r²SCAN run on orthorhombic indium(I) tetrafluoroborate (Pnma) finished: unit cell volume = 369.6 Å³, number of atoms in the cell = 24, volume per atom = 15.40 Å³